1. tetragonal Ag2SnF6 (P42/mnm), conduction electrons: r²SCAN + SOC max. power factor/τ (T = 300 K) 3.0 ×10¹⁰ W/(m K² s), max. power factor/τ (T = 600 K) 8.5 ×10¹⁰ W/(m K² s), max. power factor/τ (T = 900 K) 16 ×10¹⁰ W/(m K² s)